| crystal | symmetry | system | theory | remark | result |
|---|---|---|---|---|---|
| rutile TiO2 | P42/mnm | O vacancy | HSE06 | sensitive to the host's soft mode | spin magnetic moment in the +2 charge state 0 μB; spin magnetic moment in the +1 charge state 1 μB; spin magnetic moment in the 0 charge state 2 μB |
| InP | - | vacancy–S complex (VIn–SP) | HSE06 | S_P–v_In(+1) can rearrange into a lower defect; S_P–v_In can rearrange into a lower defect | spin magnetic moment in the +1 charge state 1 μB |
| zinc blende SiGe | F-43m | C–B complex (CSi–BSi), an ordered alloy | HSE06 | B_Si–C_Si(-1) can rearrange into a lower defect | spin magnetic moment in the -1 charge state 0 μB |
| tetragonal HfSiO4 | I41/amd | vacancy–F complex (VHf–FO) | HSE06 | the host may rearrange around F_O–v_Hf(+1) | spin magnetic moment in the +1 charge state 0 μB |
| α-quartz SiO2 | - | N–As complex (NO–AsSi) | HSE06 | - | spin magnetic moment in the +1 charge state 1 μB; spin magnetic moment in the 0 charge state 0 μB |
| monoclinic ZrO2 | P21/c | Ga on Zr's site next to Ge on Zr's site | HSE06 | a level of Ga_Zr–Ge_Zr may be missing | spin magnetic moment in the 0 charge state 1 μB; spin magnetic moment in the -1 charge state 0 μB; spin magnetic moment in the -3 charge state 0 μB |
| AlN | - | vacancy–Mg complex (VAl–MgAl) | HSE06 | Mg_Al–v_Al(-4) may not be converged; Mg_Al–v_Al can rearrange into a lower defect | spin magnetic moment in the -4 charge state 0 μB |